Simulation summary

Ta-Ru compound Ta5Ru (C2/m, monoclinic) by SCAN+rVV10 (remark: doubtful: it includes the strain energy of another functional's geometry) => enthalpy of formation -0.2 eV/atom
Y2GaP (yttrium gallium phosphide) (Cmcm, orthorhombic) by DFT-r2SCAN => shear modulus of elasticity 50 GPa, Young's modulus E 124 GPa
Cs2Rb3AgCl6 (C2/m) by r2SCAN+rVV10 shifted to the HSE06 gap => refractive index along the b axis at 589 nm 1.61, refractive index at 589 nm in a direction 54° from the a axis 1.61, refractive index at 589 nm at 35° to the c axis 1.64
Sc-Mg-Cu-Ga compound Sc4MgCuGa2 (R-3m, rhombohedral) by DFT-r2SCAN => Sc 3d partial density of states at the Fermi level per eV per Sc atom 1.11, Cu 3d partial density of states at the Fermi level per eV per Cu atom 0.18, Ga 4s partial density of states at the Fermi level per eV per Ga atom 0.015, Ga 4p partial density of states at the Fermi level per eV per Ga atom 0.069